Computed values

Task: estimate the PBEsol result for hexagonal Ti2SeS (P-6m2, #187).
Answer: volume of the unit cell 61.49 Å³ and number of formula units Z 1

Task: estimate the BEEF-vdW result for tetragonal InAu3 (P4/mmm, #123).
Answer: unit cell volume 81.05 Å³ and number of formula units Z 1

Q: What does LDA give for hexagonal ZnPbSe2 (P6_3mc, #186)?
A: The unit-cell volume is 211.0 Å³, the number of atoms in the cell is 8 and the volume per atom is 26.37 Å³.

Q: What does SevenNet-0 (machine-learned potential) give for CoCuSi4 (R-3m) (remark: doubtful: it relaxed to a cell whose proportions differ from the given one's by over 8%)?
A: The cell volume (hexagonal axes, 18 atoms) is 247.2 Å³ and the volume per atom is 13.73 Å³.